DFT results

At the r2SCAN+rVV10 and r2SCAN level, In3SeF7 (space group P3m1) shows a Fröhlich α (electrons) of 3.14, an electron polaron binding energy of 119 meV, a polaron effective mass m*p (electron) of 1.1 m_e and an average LO phonon energy of 36 meV.

At the r2SCAN+rVV10 level, In7AlAs8 (space group F-43m) shows a m*_DOS (electrons) of 0.032 m_e, a NC (300 K) of 1.5e+17 cm⁻³, an energy separation to the next conduction band of 0.85 eV, an effective mass (holes) of 0.46 m_e, a valence-band density-of-states effective mass of 1.6 m_e and an effective DOS Nv (T = 300 K) of 5.3e+19 cm⁻³.

At the r²SCAN level, the 119Sn Mössbauer effect in Heusler SnNi2Mg shows a δIS (Sn, rel. to CaSnO3 or SnO2) of 1.29 mm/s and a ΔEQ(Sn) of 0.00 mm/s.

At the r²SCAN level, BaRu3O12 (space group R3c) shows a mean Bader effective charge QB of Ba of 1.70 e, a mean Bader effective charge QB of Ru of 2.32 e and a mean Bader effective charge QB of O of -0.72 e.

According to r²SCAN, the 2p core orbital of cobalt in full-Heusler GaMnCo2 (reference: CoTe2, in space group 164) has a binding energy relative to the Fermi level of 777.80 eV, a core-level shift (CLS) of -0.26 eV, an initial-state contribution to the core-level shift of -0.11 eV and a final-state relaxation component of ΔBE of -0.15 eV.

At the r2SCAN+rVV10 with HSE06 band edges level, cubic TiIr3 (100) deposited on cubic SrTiO3 (100) (remark: this method failed a lab check: a barrier's change between two metals on one substrate) shows a φBn of 0.430 eV and a φBp of 2.91 eV.

At the HSE06+D3(BJ) level, C7H9NO2Se (space group P1) shows a calculated energy gap of 5.15 eV.

At the r2SCAN+rVV10 level, CrPS4 (space group P-1) shows an E_above_hull of 48 meV per atom, a cohesive energy of 3.84 eV atom⁻¹ and a density ρ of 2.68 g/cm³. In the lab, CrPS4 (C2) shows a density of 2.88 g/cm³ (directly measured density).